Calculated properties

| Formula | Space group | Method | Vibrational entropy at 50 K [J/(mol K)] | Vibrational entropy at 100 K [J/(mol K)] | Vibrational entropy at 200 K [J/(mol K)] | Vibrational entropy at 298 K [J/(mol K)] | Vibrational entropy at 600 K [J/(mol K)] | Vibrational entropy at 1000 K [J/(mol K)] |
|---|---|---|---|---|---|---|---|---|
| BaCuInF7 | C2/c | r2SCAN meta-GGA | 31 | 93 | 201 | 283 | 444 | 568 |